Simulation summary

ordered In$_{0.5}$Al$_{0.5}$O [#166] | revTPSS | calculated E$_{gap}$ (HOMO-LUMO): 0.000 eV
EuRh2P2 [I4/mmm] | DFT (r2SCAN) | barycentre of the filled part of the P 3p band referenced to the Fermi energy: -5.17 eV